First-principles data

Task: estimate the r²SCAN result for Y4CoPt3 [Pmm2].
Answer: magnetic moment at the Co site 1.69 μB